crystal; space group; theory; result
MnP-type NiSi; Pnma; SevenNet-0 (machine-learned potential); "unit-cell volume 97.47 Å³; number of formula units Z 4"
Ca₂Ag₅Au₄; Fmmm, orthorhombic; r2SCAN; unit-cell volume (44 atoms) 949.1 Å³
Cu₄BeZnGe₂Se₆Te₂; Pm, monoclinic; PBEsol; unit-cell volume (16 atoms) 351.5 Å³
VZn3; Pm-3m; PBE; unit-cell volume (Z = 1) 55.65 Å³